DFT results

Formula & Space group & Functional & Formation energy relative to the convex hull [meV atom⁻¹] & Crystal binding energy relative to isolated atoms [eV atom⁻¹] & Mass density [g/cm³] \\
\hline
orthorhombic Ba4Cd3Li2P6 & Cmcm, no. 63 & r2SCAN+rVV10 & 0.0 & 3.47 & 4.84 \\